DFT results

Zr₃Mg (space group I4/mmm) | EAM (force field) | lowest zone-center optical phonon frequency (negative if imaginary) 132.4 cm-1
S (space group P3221) | optB86b-vdW | computed band gap 1.8 eV [experiment: S (Fddd): band gap 2.5 eV]
CuPd₃O₆ (space group Cmmm), neutral Cu-on-Pd antisite defect (4-fold site), 30-atom cell | BEEF-vdW | electronic density of states near the Fermi level (within about 0.4 eV) 0.346 states/eV per atom
VCrO₂Br₂ (space group Pmm2) | r2SCAN+U+rVV10 | mean combined spin moment of each Cr atom and the polarization it induces 3 μB | mean combined spin moment of each V atom and the polarization it induces 2 μB